When SbGa3P4 in P3m1 is calculated with PBEsol, the lowest optical phonon at the zone centre (negative if imaginary) is -31.08 cm⁻¹.

We ran RPA@r²SCAN on ZrRu3B in Pm-3m and found that its formation energy is -0.46 eV/atom.

When CsZnUSe3 in Cmcm is calculated with r²SCAN+rVV10, the electron mass (along a) is 0.24 m_e, the electron mass (along c) is 0.59 m_e and the electron mass (along b) is 1.4 m_e.

When O vacancy in BaGeTeO6 in P312 is calculated with r²SCAN with HSE06 band edges (remark: further charges may be stable), the unpaired electrons (charge +2) is 0.00, the unpaired electrons (charge +1) is 1 and the unpaired electrons (charge 0) is 0.00.

We ran r²SCAN with HSE06 band edges on N substituting for O in CaY2O4 in Cmcm (Wyck. 4a, frac. coords. 0 0 0) and found that its zero phonon line (electron capture at charge 0) is 2.67 eV.

When Ir3Co in Pm-3m (with the lattice vectors of Ir3Rh) is calculated with HSE06, the lowest optical phonon at the zone centre (negative if imaginary) is 110.1 cm⁻¹.

When Zr2Mn3Bi in P6_3/mmc is calculated with r2SCAN, the shear modulus is 64 GPa and the Young's modulus is 154 GPa.

We ran rev-vdW-DF2 on Zr3HfO8 in Pmm2 ([100]–[010] shear strain: +4.5%) and found that its electron effective mass is 0.79 m_e.

We ran r2SCAN on SrRu2GeP in I4mm and found that its resistivity times mean free path along worst axis is 19.3 ×10⁻¹⁶ Ω m².

When Ti2WP2 in P4/mbm is calculated with r2SCAN, the resistivity times mean free path along worst axis is 13.1 ×10⁻¹⁶ Ω m².

When NbV5Sb2 in P-4m2 is calculated with r2SCAN, the mean interband ε2 from 800 to 2500 nm is 48.

When Ag4Te in I4/m is calculated with r2SCAN, the wavelength (dip in reflectance) is 390 nm and the reflectance (dip in reflectance) is 45 %.

When LaRuGa in C2/m is calculated with r2SCAN, the unscreened plasma energy of free electrons is 3.19 eV, the least unscreened plasma energy over polarisations is 2.46 eV, the lowest plasmon is 13.99 eV, the sunlight absorbed by an opaque piece is 46 %, the daylight through a 10 nm film is 24 % and the width of hyperbolic range is 0.00 eV.

When Sc3NiSi3 in C2/m is calculated with r²SCAN, for the best-conducting or the mean polarisation (remark: above a zero of ε1 at 1.47 eV that is too damped to count), the energy of the lowest plasmon for the best-conducting or the mean polarisation is 16.55 eV.

When TaGaSeCl4 in C2 is calculated with r²SCAN+SOC, the calculated smallest direct gap is 2.241 eV.

When AcMgOsO6 in P312 is calculated with r2SCAN, the electrons per atom (filled shells, O 2p) is 4.8 and the band centre from the valence band top (filled shells, O 2p) is -3.70 eV.